- Y₄RuIr₂ in R-3m, #166: r²SCAN stiffness coefficient c11 153 GPa, stiffness coefficient c12 77.5 GPa, stiffness coefficient c13 85.9 GPa, stiffness coefficient c33 140 GPa, stiffness coefficient c44 57.0 GPa, stiffness coefficient c14 19.9 GPa
- C₅H₅BrCuN₃O₂ in P2₁/c, #14: r2SCAN+rVV10 stiffness coefficient c46 -1.0 GPa
- CrTaO₄ in P2/c, #13: r2SCAN+U stiffness coefficient c11 301 GPa, stiffness coefficient c12 187 GPa, stiffness coefficient c13 168 GPa, stiffness coefficient c22 351 GPa, stiffness coefficient c23 141 GPa, stiffness coefficient c33 398 GPa
- CaAu₂Sn₃ in C2/m, #12: r²SCAN stiffness coefficient c46 -6.9 GPa
- Mg₅Au₄Zn₄ in I4/m, #87: r²SCAN stiffness coefficient c11 103 GPa, stiffness coefficient c12 69.8 GPa, stiffness coefficient c13 75.3 GPa, stiffness coefficient c33 93.7 GPa, stiffness coefficient c44 39.0 GPa, stiffness coefficient c66 23.4 GPa
- Cu₄Au in C2/m, #12: r²SCAN stiffness coefficient c46 20.2 GPa
- MnP₃O₉ in Cc, #9: r2SCAN+U stiffness coefficient c44 16.3 GPa, stiffness coefficient c55 33.6 GPa, stiffness coefficient c66 36.0 GPa, stiffness coefficient c15 16.5 GPa, stiffness coefficient c25 -2.9 GPa, stiffness coefficient c35 16.1 GPa
- Na₃Cu₂SbO₆ in C2/m, #12: r²SCAN stiffness coefficient c46 13.0 GPa
- BaTiRhP₂ in I-4m2, #119: r²SCAN stiffness coefficient c11 133 GPa, stiffness coefficient c12 67.2 GPa, stiffness coefficient c13 54.5 GPa, stiffness coefficient c33 108 GPa, stiffness coefficient c44 34.8 GPa, stiffness coefficient c66 42.7 GPa
- Pd₆ZnBi in P4/mmm, #123: r²SCAN stiffness coefficient c11 184 GPa, stiffness coefficient c12 142 GPa, stiffness coefficient c13 142 GPa, stiffness coefficient c33 181 GPa, stiffness coefficient c44 62.6 GPa, stiffness coefficient c66 56.4 GPa
- VO₂ in P1, #1: r2SCAN+U stiffness coefficient c11 212 GPa, stiffness coefficient c12 103 GPa, stiffness coefficient c13 98.8 GPa, stiffness coefficient c22 308 GPa, stiffness coefficient c23 109 GPa, stiffness coefficient c33 292 GPa
- Ru₂As₃P in Pm, #6: r²SCAN stiffness coefficient c44 83.5 GPa, stiffness coefficient c55 154 GPa, stiffness coefficient c66 156 GPa, stiffness coefficient c15 -2.6 GPa, stiffness coefficient c25 -1.5 GPa, stiffness coefficient c35 -5.7 GPa